First-principles data

r2SCAN meta-GGA run on Cs2AlH5 [P4/mmm, tetragonal] finished: conventional cell volume = 159.2 Å³, number of atoms in the cell = 8
r2SCAN meta-GGA run on ordered Zr0.2Ti0.8Be [P4/mmm, tetragonal] finished: volume of the conventional unit cell = 131.8 Å³, number of atoms in the cell = 10
r2SCAN meta-GGA run on Ba4CuInBi4 [Amm2] finished: unit cell volume (60 atoms) = 2349 Å³, volume per atom = 39.15 Å³
r2SCAN meta-GGA run on NiCuGa2 [Pnma, orthorhombic] finished: unit cell volume (16 atoms) = 208.3 Å³
r2SCAN meta-GGA run on Zr6SiSb2 [P-62m] finished: unit cell volume = 195.6 Å³, number of formula units Z = 1
r2SCAN+D3(BJ) run on V2S5 [P21/m] finished: unit-cell volume = 281.1 Å³, number of atoms in the cell = 14, volume per atom = 20.08 Å³
r2SCAN meta-GGA run on Sr4AlVO8 [C2/m] finished: unit cell volume (Z = 2) = 360.2 Å³
r2SCAN+U run on Mg30CoFeO32 [P4/mmm, tetragonal] finished: unit cell volume (Z = 1) = 597.8 Å³
r2SCAN meta-GGA run on SrOs3RhB4 [Pc] finished: volume of the conventional unit cell = 231.5 Å³, number of atoms in the cell = 18
r2SCAN meta-GGA run on Cs3BS2O [Pm, monoclinic] finished: cell volume V = 656.4 Å³, number of formula units Z = 2
r2SCAN+D3(BJ)-ATM run on 1T-TiS2 finished: cell volume V = 57.83 Å³, number of formula units Z = 1
DFT (PBEsol) run on Sr6CN2Te [P4/mmm, tetragonal] finished: cell volume = 253.2 Å³, number of formula units Z = 1
DFT (PBEsol) run on SnGe2Te3 [P-3m1] finished: cell volume V (6 atoms) = 169.1 Å³
r2SCAN-L run on BAl2As3 [P3m1] finished: conventional cell volume (6 atoms) = 119.4 Å³
r2SCAN+U run on Sr2U2O7 [Imma, orthorhombic] finished: volume of the conventional unit cell (44 atoms) = 710.2 Å³, volume per atom = 16.14 Å³
AM05 run on Zr2N2Te [P63/mmc] finished: volume of the unit cell (10 atoms) = 163.0 Å³
r2SCAN meta-GGA run on WMo2 [P-3m1, trigonal] finished: unit cell volume (Z = 1) = 47.18 Å³
r2SCAN meta-GGA run on NaCu2CmF8 [I422] finished: volume of the conventional unit cell = 308.6 Å³, number of atoms in the cell = 24, volume per atom = 12.86 Å³
r2SCAN meta-GGA run on LaPtSi3 [I4mm, tetragonal] finished: conventional cell volume (10 atoms) = 183.7 Å³
DFT-LDA run on Al2AsN [P-4m2, tetragonal] finished: unit cell volume (Z = 1) = 61.33 Å³
r2SCAN meta-GGA run on TaMn6Ir6 [Cmmm, orthorhombic] finished: conventional cell volume = 742.6 Å³, number of formula units Z = 4
GFN1-xTB (tight binding) run on ordered Sn0.125Si0.875 [Pmm2, orthorhombic] finished: unit cell volume = 183.6 Å³, number of atoms in the cell = 8, volume per atom = 22.95 Å³
AM05 run on MgIrNi2C [P4/mmm] finished: unit-cell volume = 58.22 Å³, number of formula units Z = 1, volume per atom = 11.64 Å³
PET-MAD-S 1.6 (machine-learned potential) run on SnPb7S2Se4Te2 [I4/mmm] finished: unit cell volume = 965.8 Å³, number of atoms in the cell = 32
MACE-MPA-0+D3(BJ) (machine-learned potential) run on rhombohedral Sb2Se3 [R-3m, rhombohedral] finished: volume of the unit cell (hexagonal axes) = 391.7 Å³, number of atoms in the cell = 15
PET-OMat-S+D3(BJ) (machine-learned potential) run on HfSSe [P-3m1, trigonal] finished: cell volume V = 137.3 Å³, number of atoms in the cell = 6
r2SCAN meta-GGA run on TiWC2 [P63/mmc, hexagonal] finished: unit cell volume (8 atoms) = 84.24 Å³
PET-OMAD-S (machine-learned potential) run on Zr4W4Al3Ga [Amm2] finished: conventional cell volume = 429.5 Å³, number of formula units Z = 2
PET-MAD-S 1.6 (machine-learned potential) run on cubic RuSe2 finished: cell volume = 215.8 Å³, number of atoms in the cell = 12
r2SCAN+U+rVV10 run on Cs2NiBrCl6 [I4/mmm, tetragonal] finished: unit-cell volume (Z = 2) = 584.6 Å³
rev-vdW-DF2 run on PtTe2 [P-3m1, trigonal] finished: unit cell volume (Z = 1) = 78.96 Å³
MACE-MPA-0 (machine-learned potential) run on FeB-type HfSi [Pnma] finished: unit cell volume (8 atoms) = 136.2 Å³